compound & space group & method & result \\
\hline
CaRh4Ga2Si & R-3m & r2SCAN meta-GGA & ε″ (interband, 0.5 eV) 19; ε″ (interband, 0.75 eV) 37; ε″ (interband, 1 eV) 31; ε″ (interband, 1.25 eV) 29; ε″ (interband, 1.5 eV) 22; ε″ (interband, 2 eV) 18 \\
monoclinic Ir3Te4Se2 & C2/m, no. 12 & r2SCAN meta-GGA & ε″ (interband, 3 eV) 21; ε″ (interband, 5 eV) 8.9 \\
tetragonal Pd-Cu-Al compound Pd4CuAl3 & P4/mmm, no. 123 & r2SCAN meta-GGA & ε″ (interband, 0.5 eV) 35; ε″ (interband, 0.75 eV) 24; ε″ (interband, 1 eV) 16; ε″ (interband, 1.25 eV) 11; ε″ (interband, 1.5 eV) 16; ε″ (interband, 2 eV) 7.8 \\
hexagonal La3N2Br & P6_3/mmc, no. 194 & r2SCAN meta-GGA & ε″ (interband, 3 eV) 2.0; ε″ (interband, 5 eV) 6.4 \\
tetragonal calcium platinum indium silicide Ca2Pt3InSi4 & P-4m2, no. 115 & r2SCAN meta-GGA & ε″ (interband, 3 eV) 11; ε″ (interband, 5 eV) 7.7 \\
orthorhombic La-Pd-Pt compound La3PdPt3 & Imm2, no. 44 & r2SCAN meta-GGA & ε″ (interband, 0.5 eV) 48; ε″ (interband, 0.75 eV) 29; ε″ (interband, 1 eV) 20; ε″ (interband, 1.25 eV) 14; ε″ (interband, 1.5 eV) 13; ε″ (interband, 2 eV) 15 \\
SrCaRhSi & R3m & r²SCAN+rVV10 & ε″ (interband, 3 eV) 4.6; ε″ (interband, 5 eV) 3.0 \\
rhombohedral lanthanum yttrium arsenide LaYAs2 & R-3m, no. 166 & r²SCAN+rVV10 & ε″ (interband, 3 eV) 9.2; ε″ (interband, 5 eV) 8.9 \\
tetragonal Mg-Ag-Au compound MgAgAu2 & I-4m2, no. 119 & r2SCAN meta-GGA & ε″ (interband, 3 eV) 7.3; ε″ (interband, 5 eV) 3.9 \\
orthorhombic Mg-Pt-Au compound Mg2Pt3Au3 & Pmmm, no. 47 & r2SCAN meta-GGA & ε″ (interband, 3 eV) 11; ε″ (interband, 5 eV) 6.2 \\
monoclinic La-Pt-Al compound La2Pt2Al & C2/c, no. 15 & r2SCAN meta-GGA & ε″ (interband, 3 eV) 9.2; ε″ (interband, 5 eV) 8.8 \\
tetragonal barium platinum germanide BaPt2Ge2 & I4/mmm, no. 139 & r2SCAN meta-GGA & ε″ (interband, 3 eV) 7.4; ε″ (interband, 5 eV) 5.5 \\
rhombohedral Sr-La-Pt compound Sr3LaPt8 & R3m, no. 160 & r2SCAN meta-GGA & ε″ (interband, 3 eV) 12; ε″ (interband, 5 eV) 6.9 \\
hexagonal Nd-Au-Pb compound NdAuPb & P6_3/mmc, no. 194 & r2SCAN meta-GGA & ε″ (interband, 3 eV) 14; ε″ (interband, 5 eV) 8.8 \\
orthorhombic Hf-Ti-Ru compound HfTi2Ru & Immm, no. 71 & r2SCAN meta-GGA & ε″ (interband, 3 eV) 16; ε″ (interband, 5 eV) 12 \\
Ni5CuZn4 & P4/mmm & r2SCAN meta-GGA & ε″ (interband, 3 eV) 6.7; ε″ (interband, 5 eV) 8.4 \\